{"compound": "Sr2CmOsO6", "space_group": "P21/c", "method": "r2SCAN", "energy separation between the spin-up and spin-down valence band maxima [eV]": 0.44, "E_CBM(opposite spin) − E_CBM [eV]": 2.50}
{"compound": "HgMnTc₂O₈", "space_group": "P3̄m1", "method": "r²SCAN+U+rVV10", "total magnetic moment per atom [Bohr magnetons per atom]": 0.00}
{"compound": "InAlS₂", "space_group": "Cm", "method": "HISS", "theoretical min. direct gap [eV]": 1.632}
{"compound": "Ca₂Bi₂O₂Se₃", "space_group": "C2/m", "method": "r2SCAN", "electron density-of-states effective mass [m0]": 0.87, "effective density of states at the conduction band edge at 300 K [per cm³]": 2e+19, "E_CB2 − E_CB1 [eV]": 1.27, "hole effective mass mh* [m0]": 0.37, "hole DOS mass mdh [m0]": 0.48, "hole effective density of states (Nv) at 300 K [per cm³]": 8.3e+18}
{"compound": "Hg2SSe", "space_group": "I-42d", "system": "(110) surface, 8.5 Å film", "method": "PBEsol", "theoretical min. direct gap [eV]": 0.619}
{"compound": "LaRhB", "space_group": "P2₁/c", "method": "r2SCAN", "density ρ [g/cm³]": 7.36, "formation energy ΔEcp relative to the most competing phases [meV per atom]": 72, "atomization energy per atom [eV per atom]": 5.87, "electronic DOS g(EF) [per eV per atom]": 0.25}
{"compound": "Cd(CH₄N₂S)₂(SCN)₂", "space_group": "P1̄", "method": "r²SCAN+rVV10", "hydrogen 1s occupation number per atom": 0.5, "centre of gravity of the occupied H 1s states with respect to the top of the valence band [eV]": -8.11, "sulfur 3p occupation number per atom": 4.4, "centre of gravity of the occupied S 3p states with respect to the top of the valence band [eV]": -1.77}
{"compound": "La₃IrC₄", "space_group": "C2/m", "method": "r2SCAN", "carbon 2p occupation number per atom": 3.1, "normalized first moment of the occupied C 2p projected density of states about EF [eV]": -4.94}
{"compound": "LaRhIr", "space_group": "Imma", "method": "r2SCAN", "reflectance at a wavelength of 450 nm [%]": 53, "reflectance at a wavelength of 550 nm [%]": 61, "reflectance at a wavelength of 633 nm [%]": 68, "reflectance at a wavelength of 650 nm [%]": 68}
{"compound": "bodieite (Bi₂(SO₄)(TeO₃)₂)", "method": "r²SCAN shifted to the HSE06 gap", "refractive index at 589 nm in a direction 7° from the a axis": 2.02, "index of refraction for b-polarized light (589 nm)": 2.07, "index of refraction at 589 nm almost perpendicular to the ab-plane": 2.15}
{"compound": "orthorhombic perovskite YScO₃", "system": "nitrogen-on-oxygen substitution (NO), 8d site (0.19, 0.57, 0.69)", "method": "r²SCAN with HSE06 band edges", "remark": "further charges may be stable", "acceptor ionization energy (0/-) [eV]": 2.09, "(0/-) charge transition level below the CBM [eV]": 4.24}
{"compound": "ZrHfNiSi₃", "space_group": "Amm2", "method": "HSEsol", "theoretical bandgap energy [eV]": 0.00}
{"compound": "BeO", "space_group": "P63/m", "system": "at 6 GPa", "method": "HSE06+BSE", "lowest direct exciton binding energy [eV]": 0.817, "EX (lowest bright state) [eV]": 7.706, "589 nm refractive index with excitonic contributions included": 1.683, "measured": "BeO (hexagonal, P63mc) at ambient pressure: refractive index = 1.72 (at 589 nm); BeO (wurtzite, P63mc) at ambient pressure: exciton binding energy = 175 meV"}
{"compound": "ZnGa₄Al₅", "space_group": "Pmmm", "method": "r2SCAN", "zinc 3d occupation number per atom": 9.9, "normalized first moment of the occupied Zn 3d projected density of states about EF [eV]": -7.98, "gallium 4s occupation number per atom": 1.2, "normalized first moment of the occupied Ga 4s projected density of states about EF [eV]": -5.67, "gallium 4p occupation number per atom": 2.0, "normalized first moment of the occupied Ga 4p projected density of states about EF [eV]": -4.58}
{"compound": "Tl₃Mn₂Cl₂F₅", "space_group": "I4/mmm", "method": "r²SCAN+U+rVV10 shifted to the HSE06 gap", "RI at 589 nm (polarization ⊥ c)": 2.02, "refractive index for 589 nm light polarised parallel to the c-axis": 1.97}
{"compound": "TiCu₂Al/H-terminated diamond(111) Schottky junction", "method": "r2SCAN", "interfacial energy σ [J m⁻²]": 0.84}
{"compound": "Co₂Ga₂Sn", "space_group": "P3̄m1", "method": "r2SCAN", "average Bader volume of Co [Å^3]": 13.2, "average Bader volume of Ga [Å^3]": 15.1, "average Bader volume of Sn [Å^3]": 18.0}
{"compound": "RbBr·H₂O", "space_group": "Pmma", "method": "r²SCAN+rVV10", "in-plane conduction-band effective mass [m0]": 0.46, "electron density-of-states effective mass [m0]": 0.45, "effective density of states at the conduction band edge at 300 K [per cm³]": 7.5e+18, "E_CB2 − E_CB1 [eV]": 1.68, "hole effective mass mh* [m0]": 4.3, "in-plane hole effective mass m*h,∥ [m0]": 3.4}
{"compound": "Ca₃Mo₂O₇", "space_group": "Cc", "system": "(110) face, terminated by O (out of CaO) over Ca (out of CaO) and MoO₃, from the bulk band edges", "method": "r²SCAN+U", "surface electron affinity χ [eV]": 2.50}
{"compound": "CsDyCdTe₃", "space_group": "Cmcm", "system": "(021) face, terminated by a half-occupied layer of Dy over Te", "method": "r²SCAN+rVV10", "γ_surf [J m⁻²]": 0.53}
{"compound": "Pd₆AgSn", "space_group": "P4/mmm", "method": "r2SCAN", "C11 [GPa]": 188, "C12 [GPa]": 140, "C13 [GPa]": 154, "C33 [GPa]": 186, "C44 [GPa]": 72.6, "C66 [GPa]": 46.4}
{"compound": "ZrMnCu₄", "space_group": "F4̄3m", "method": "r2SCAN", "modulus of rigidity [GPa]": 66.0, "tensile modulus [GPa]": 171, "Poisson's ratio": 0.29, "density ρ [g/cm³]": 8.01, "modulus of hydrostatic compression [GPa]": 139, "universal anisotropy index A^U": 0.06}
{"compound": "Ba₂AuIn₃Al₄", "space_group": "P4̄m2", "method": "r2SCAN", "ħω_p (intraband, unscreened) [eV]": 4.00, "minimum principal-axis bare plasma energy ħω_p,min [eV]": 2.47, "first (lowest) plasmon energy [eV]": 11.23, "−Re(ε)/Im(ε) at a wavelength of 633 nm": 0.04, "fraction of incident sunlight absorbed by an opaque specimen [%]": 40, "T_lum (film thickness 10 nm) [%]": 18}
{"compound": "Fe₄Rh₄Ir₅", "space_group": "I4/m", "method": "r2SCAN", "DOS at EF with SOC [per eV per atom]": 0.85, "E_coh (SOC) [eV per atom]": 5.59}
{"compound": "Zr₂Mo₄Zn₃C₃", "space_group": "C2/c", "method": "r2SCAN", "carbon 2p occupation number per atom": 3.1, "normalized first moment of the occupied C 2p projected density of states about EF [eV]": -4.99}
{"compound": "Ba3TeSe2", "space_group": "Immm", "method": "r²SCAN+rVV10", "formation energy relative to the convex hull [meV per atom]": 18, "atomization energy per atom [eV per atom]": 4.71, "density ρ [g/cm³]": 5.02, "energy of formation including the spin-orbit interaction [eV per atom]": -2.281}
{"compound": "MnRh₆Cd₄In", "space_group": "Amm2", "method": "PET-OMat-S (machine-learned potential)", "bulk modulus [GPa]": 137}
{"compound": "vertical Mo₀.₅W₀.₅S₂/MgAl₂S₄ heterostructure of monolayers", "method": "r²SCAN+rVV10 with HSE06 band edges", "conduction band discontinuity ΔEc (positive if higher in Mo₀.₅W₀.₅S₂) [eV]": -1.05}
{"compound": "cubic Y2O3", "space_group": "Ia-3", "system": "B on O's site, in the growth that favours it most", "method": "r²SCAN with HSE06 band edges", "remark": "further charges may be stable", "ΔEf(q = +3) with the Fermi energy at the VBM [eV]": -7.93, "ΔEf(q = +2) with the Fermi energy at the VBM [eV]": -4.47, "ΔEf(q = +1) with the Fermi energy at the VBM [eV]": -0.15, "ΔEf(q = 0) with the Fermi energy at the VBM [eV]": 3.79, "ΔEf(q = -1) with the Fermi energy at the VBM [eV]": 8.21, "ΔEf(q = -2) with the Fermi energy at the VBM [eV]": 13.42}
{"compound": "Ba₂In₃Ge", "space_group": "R3̄m", "method": "PET-MAD-S 1.6 (machine-learned potential)", "softest optical mode frequency at q = 0 (negative if unstable) [1/cm]": -32.19}
{"compound": "Ba₄Mg(CN₂)₄F₂", "space_group": "P2₁/c", "system": "at T = 300 K", "method": "r2SCAN", "lattice thermal conductivity at a grain size of 100 nm [W/mK]": 1.2, "heat capacity at constant volume (Cv) [MJ/(m³ K)]": 2.02}
{"compound": "Ba2LaCr2TaO8", "space_group": "P4/mmm", "method": "r²SCAN+U", "Vzz(Ta) [×10²¹ V/m²]": -26.3, "quadrupole asymmetry parameter for tantalum": 0.00, "absolute value of the nuclear quadrupole coupling constant of tantalum [MHz]": 2013, "position of the highest-frequency peak in the tantalum NQR spectrum [MHz]": 431}